DFT results

Formula & Symmetry & Method & Shear modulus [GPa] & Young's modulus [GPa] & Poisson ratio & Density [g/cm³] & Hydrostatic bulk modulus [GPa] & Universal anisotropy index \\
\hline
tetragonal Y$_{2}$Ni$_{2}$Sn & P4/mbm, tetragonal & r2SCAN & 37.3 & 98.4 & 0.32 & 6.95 & 91.5 & 0.43 \\